DFT results

Sr2AgIn3Ga4 intermetallic (space group #115) | r2SCAN meta-GGA | resistivity times mean free path along worst axis 48.4 ×10⁻¹⁶ Ω m²
Ta4NiGe (space group I422) | r2SCAN meta-GGA | reflectance (450 nm) 49 % | reflectance (550 nm) 47 % | reflectance (633 nm) 51 % | reflectance (650 nm) 52 %